DFT results

With r2SCAN, we obtain for KBaTeBr [R3m] a unit cell volume (hexagonal axes) of 993.4 Å³, a number of formula units Z of 6 and a volume per atom of 41.39 Å³.

Calculations on V2TeSeI2 [Imm2] with r2SCAN+rVV10 yield a unit cell volume (24 atoms) of 653.5 Å³.

Calculations on CdO [F-43m] with r2SCAN yield a unit cell volume (Z = 4) of 130.5 Å³ and a volume per atom of 16.31 Å³.

Calculations on In3AlAs2Sb2 [P-4m2] with LDA yield a unit cell volume (8 atoms) of 232.1 Å³ and a volume per atom of 29.01 Å³.

With optB88-vdW, we obtain for GeAs2Te4 [R-3m] a volume of the conventional unit cell (hexagonal axes) of 620.8 Å³ and a number of formula units Z of 3.

With r2SCAN, we obtain for PbAcTe [I4/mmm] a unit cell volume (Z = 4) of 433.3 Å³.

Calculations on Ni3RhGa3Ge [R3] with PBEsol yield a unit cell volume (hexagonal axes, Z = 3) of 304.6 Å³.

Calculations on Re3C [P63/mmc] with r2SCAN yield a unit-cell volume (Z = 2) of 98.88 Å³.

Calculations on Ti2SiGe [Pmmm] with MACE-MPA-0 (machine-learned potential) yield a unit cell volume of 61.83 Å³ and a number of formula units Z of 1.

With r2SCAN+rVV10, we obtain for Ba2NiZn [R3m] a volume of the conventional unit cell (hexagonal axes, 12 atoms) of 415.3 Å³ and a volume per atom of 34.61 Å³.

With PBEsol, we obtain for NaCl-type AgCl a cell volume V (8 atoms) of 161.8 Å³.

Calculations on Cs2SiP2 [Ibam] with r2SCAN+rVV10 yield a unit cell volume (Z = 4) of 647.0 Å³.

With r2SCAN+rVV10, we obtain for Bi2ZrSnS6 [P21/m] a unit cell volume of 1015 Å³ and a number of formula units Z of 4.

With r2SCAN, we obtain for Ag5Mg3F12 [P-62m] a conventional cell volume (20 atoms) of 255.8 Å³ and a volume per atom of 12.79 Å³.

With SevenNet-l3i5 (machine-learned potential), we obtain for ScY2GaN4 [R-3m] a volume of the conventional unit cell (hexagonal axes) of 304.9 Å³ and a number of formula units Z of 3.

With r2SCAN, we obtain for Zr2H [P-3m1] a unit-cell volume (6 atoms) of 99.48 Å³.